Computed values

We ran r²SCAN on In2RhS4 (Imma) and found that its vibrational entropy (50 K) is 25.2 J/(mol K), its vibrational entropy (100 K) is 70.7 J/(mol K), its vibrational entropy (200 K) is 154.7 J/(mol K), its vibrational entropy (298 K) is 215.6 J/(mol K), its vibrational entropy (600 K) is 331.8 J/(mol K) and its vibrational entropy (1000 K) is 420.0 J/(mol K).